First-principles data

| crystal | functional | remark | result |
|---|---|---|---|
| glassy silicon calcium lanthanum oxide (Si0.54Ca0.27La0.19O1.635) | r²SCAN+rVV10 | a learned potential made the glass; this method failed its lab check; its conductivities tend to be low | Allen-Feldman thermal conductivity at 600 K 0.786 W/m·K |
| glassy silicon lanthanum barium oxide (Si0.52La0.25Ba0.23O1.645) | r²SCAN+rVV10 | a learned potential made the glass; this method failed its lab check; its conductivities tend to be low | Allen-Feldman thermal conductivity at 100 K 0.316 W/m·K; Allen-Feldman thermal conductivity at 150 K 0.395 W/m·K; Allen-Feldman thermal conductivity at 200 K 0.449 W/m·K; Allen-Feldman thermal conductivity at 250 K 0.487 W/m·K; Allen-Feldman thermal conductivity at 400 K 0.556 W/m·K; Allen-Feldman thermal conductivity at 500 K 0.581 W/m·K |
| glassy Se-Ga-Te (23 at.% Ga and 7 at.% Te, balance Se) | r²SCAN+rVV10 | a learned potential made the glass; this method failed its lab check; its conductivities tend to be low | Allen-Feldman thermal conductivity at 100 K 0.140 W/m·K; Allen-Feldman thermal conductivity at 150 K 0.149 W/m·K; Allen-Feldman thermal conductivity at 200 K 0.152 W/m·K; Allen-Feldman thermal conductivity at 250 K 0.154 W/m·K; Allen-Feldman thermal conductivity at 400 K 0.156 W/m·K; Allen-Feldman thermal conductivity at 500 K 0.157 W/m·K |
| glassy SiN1.222 (2.714 g/cc) | r²SCAN+rVV10 | a learned potential made the glass; this method failed its lab check; its conductivities tend to be low | Allen-Feldman thermal conductivity at 100 K 0.474 W/m·K; Allen-Feldman thermal conductivity at 150 K 0.764 W/m·K; Allen-Feldman thermal conductivity at 200 K 0.987 W/m·K; Allen-Feldman thermal conductivity at 250 K 1.15 W/m·K; Allen-Feldman thermal conductivity at 400 K 1.43 W/m·K; Allen-Feldman thermal conductivity at 500 K 1.53 W/m·K |